Computed values

Task: estimate the DFT (PBE) result for w-BN in P63mc (at 16 GPa).
Answer: entropy at 298.15 K 6.418 J/(mol K)
In the lab, BN (phase not stated) at ambient pressure shows a standard entropy of 14.81 J/(mol K) (298.15 K).

Q: What does PET-OMAD-S (machine-learned potential) give for hexagonal CaPt5 in P6/mmm, #191?
A: The entropy at 298.15 K is 241.86 J/(mol K).

Task: estimate the DFT (PBEsol) result for rhombohedral In2NP in R3m, #160.
Answer: entropy at 298.15 K 114.92 J/(mol K)

Q: What does PET-OMAD-S (machine-learned potential) give for trigonal GaInN3Sc in P3m1, #156?
A: The entropy at 298.15 K is 124.32 J/(mol K).

Q: What does PET-OMAD-S (machine-learned potential) give for trigonal ordered InP0.5Sb0.5 in P3m1, #156?
A: The entropy at 298.15 K is 78.32 J/(mol K).

Task: estimate the DFT (PBEsol) result for wurtzite aluminium arsenide (AlAs) in P63mc, #186.
Answer: entropy at 298.15 K 55.88 J/(mol K)
Experiment gives AlAs (cubic, F-43m) a standard entropy of 60.2 J/(mol K) (298 K).

Q: What does DFT (PBEsol) give for hexagonal rhodium aluminide (RhAl) in P63/mmc, #194?
A: The entropy at 298.15 K is 55.00 J/(mol K).